Computed values

Crystal; Space group; Case; Functional; Remark; Conduction-band effective mass [mₑ]
rhombohedral Rb₅CuSb₂; R-3m, No. 166; -; r2SCAN+rVV10; -; 0.22
cubic Mg₆GeO₈; Fm-3m, No. 225; +0.8% biaxial strain in the (001) plane; HSE06; -; 0.36
cubic RhZr₆Br₁₅; Im-3m, No. 229; -; r2SCAN+rVV10; -; 1.50
trigonal CsTaTeO₆; P312, No. 149; -; r²SCAN; -; 0.72
SrSc2S4; Cmcm; -; PBEsol; -; 0.53
tetragonal Ca₃In₂O₆; I4/mmm, No. 139; -; vdW-DF2; -; 0.27
monoclinic C₁₅H₁₀F₂N₂O₅; Pc, No. 7; -; r2SCAN+rVV10; -; 3.30
KEr2Cu3Se5; Cmcm; -; r²SCAN; -; 0.49
rhombohedral NbHTeSe; R3m, No. 160; -; r2SCAN+rVV10; -; 0.55
monoclinic Ba₃STeSe; P2/c, No. 13; 2 + 2 superlattice; PBEsol; doubtful; 0.38
monoclinic Zr₂SnSe₆; C2/m, No. 12; -; BEEF-vdW; doubtful; 0.61
trigonal MgCd₂S₃; P3m1, No. 156; -; WC; -; 0.16
triclinic Cs₂Au₂HfSe₃S; P1, No. 1; -; r²SCAN; -; 0.29
monoclinic ZnMnSi₂O₆; C2/c, No. 15; -; r2SCAN+U; -; 0.47
tetragonal RbMgLiTe₂; I-4m2, No. 119; -; TM; -; 0.38
BaWS4; I41/a; -; r2SCAN+rVV10; -; 1.70
Pb2SO5; C2/m; -; HSE06; -; 0.58
tetragonal K₂PtCl₆; P4/mnc, No. 128; -; PBEsol; doubtful; 0.72
trigonal ScAl₆GaN₈; P3m1, No. 156; -; PBEsol; -; 1.00
trigonal KPdCr₂O₈; P-3, No. 147; -; r²SCAN; -; 5.50
orthorhombic MgHfO₃; Cmcm, No. 63; -; r²SCAN; -; 0.42
CH3N3O2Se; P-1; -; r2SCAN+D3(BJ); doubtful; 3.49
triclinic C₉H₁₀NO₉Sm; P-1, No. 2; -; r2SCAN+rVV10; -; 20.00
monoclinic W₂MoS₅Te; Cm, No. 8; -; r2SCAN+D3(BJ); doubtful; 0.67
monoclinic KBaBP₂O₈; Cc, No. 9; -; r²SCAN; -; 0.57
orthorhombic CaZn₂Ti₂O₇; Imm2, No. 44; -; r²SCAN; -; 3.80
LaAcMgO4; Cmcm; -; r²SCAN; -; 0.55
Zn2Hf2SO5; P1; -; HSE06; -; 0.37
orthorhombic AgInAlOF₅; Imma, No. 74; -; r2SCAN+rVV10, without spin-orbit coupling, over all directions; -; 0.54
Mg2CdZn2Se5; Imm2; -; r2SCAN+rVV10; -; 0.17
Mg2Pb3Se3S2; Imm2; -; r²SCAN; -; 0.29
monoclinic KCu₃O₂; P2, No. 3; -; PBEsol; -; 1.26